DFT results

Q: What does r²SCAN+U shifted to the HSE06 gap give for Sr$_2$CoNpO$_6$ [P2$_1$/c]?
A: The zero-frequency electronic refractive index is 2.17, the electronic contribution to the dielectric constant is 4.71, the refractive index n (λ = 589 nm) is 2.27, the long-wavelength birefringence is 0.008, the optical anisotropy Δn (589 nm) is 0.008 and the Abbe no. is 15.

Task: estimate the r²SCAN+rVV10 shifted to the HSE06 gap result for KLiPuCl$_6$ [P$\bar{3}$1c].
Answer: zero-frequency electronic refractive index 1.71, electronic contribution to the dielectric constant 2.93, refractive index n (λ = 589 nm) 1.75, long-wavelength birefringence 0.045, optical anisotropy Δn (589 nm) 0.055 and Abbe no. 25

Q: What does r²SCAN+U shifted to the HSE06 gap give for CaYMo$_2$O$_8$ [I$\bar{4}$]?
A: The zero-frequency electronic refractive index is 2.22, the electronic contribution to the dielectric constant is 4.93, the refractive index n (λ = 589 nm) is 2.11, the long-wavelength birefringence is 0.064, the optical anisotropy Δn (589 nm) is 0.199 and the direct absorption onset at α = 1 μm⁻¹ is 1.62 eV.

Task: estimate the r²SCAN+rVV10 shifted to the HSE06 gap result for Cs2PbPuSe4 [P2/m].
Answer: zero-frequency electronic refractive index 2.69, electronic contribution to the dielectric constant 7.25, refractive index n (λ = 589 nm) 2.60, long-wavelength birefringence 0.456, optical anisotropy Δn (589 nm) 0.086 and direct absorption onset at α = 1 μm⁻¹ 1.06 eV

Task: estimate the r²SCAN shifted to the HSE06 gap result for BaAlSi$_5$O$_2$N$_7$ [P1].
Answer: zero-frequency electronic refractive index 1.90, electronic contribution to the dielectric constant 3.60, refractive index n (λ = 589 nm) 1.93, long-wavelength birefringence 0.030, optical anisotropy Δn (589 nm) 0.031 and Abbe no. 45

Task: estimate the r²SCAN+U shifted to the HSE06 gap result for Mn$_2$Si(P$_2$O$_7$)$_2$ [C2/c].
Answer: zero-frequency electronic refractive index 1.60, electronic contribution to the dielectric constant 2.56, refractive index n (λ = 589 nm) 1.61, long-wavelength birefringence 0.028, optical anisotropy Δn (589 nm) 0.029 and Abbe no. 75

Q: What does r²SCAN+rVV10 shifted to the HSE06 gap give for UBr₃F [C2/m]?
A: The zero-frequency electronic refractive index is 1.91, the electronic contribution to the dielectric constant is 3.64, the refractive index n (λ = 589 nm) is 1.96, the long-wavelength birefringence is 0.113, the optical anisotropy Δn (589 nm) is 0.129 and the Abbe no. is 20.

Q: What does r²SCAN+U shifted to the HSE06 gap give for Ac$_3$Al$_2$TiO$_9$ [C2/m]?
A: The zero-frequency electronic refractive index is 2.05, the electronic contribution to the dielectric constant is 4.22, the refractive index n (λ = 589 nm) is 2.09, the long-wavelength birefringence is 0.012, the optical anisotropy Δn (589 nm) is 0.012 and the direct absorption onset at α = 1 μm⁻¹ is 2.63 eV.